Calculated properties

## SbAs3Te6 (space group P2_1/m)
G₀W₀@r²SCAN results
onset energy of fast electron-initiated impact ionization (G0W0): 2.93 eV
theoretical G0W0 band gap used for the impact ionization rates: 0.66 eV
G0W0 onset energy for rapid impact ionization by hot holes: 2.7 eV
hot-electron lifetime 15 eV above the conduction band edge (G0W0): 0.44 fs